Simulation summary

iron(III) iodate [P6_3], T/K = 600
functional: DFT-r2SCAN
median mean free path of heat carriers: 7.7 nm
median v_g of heat-carrying phonons: 1.8 km s⁻¹
median relaxation time τ of the heat carriers: 3.8 ps

Ba2NSbZn [P2_1/m], T/K = 600
functional: r²SCAN+rVV10
median mean free path of heat carriers: 11 nm
median v_g of heat-carrying phonons: 1.9 km s⁻¹
median relaxation time τ of the heat carriers: 5.5 ps

KMnP [P4/nmm], at 600 K
functional: DFT-r2SCAN
median mean free path of heat carriers: 22 nm
median v_g of heat-carrying phonons: 2.8 km s⁻¹
median relaxation time τ of the heat carriers: 7.3 ps

layered α-lithium aluminate, T/K = 600
functional: DFT-r2SCAN
median mean free path of heat carriers: 4.4 nm
median v_g of heat-carrying phonons: 5.5 km s⁻¹
median relaxation time τ of the heat carriers: 0.83 ps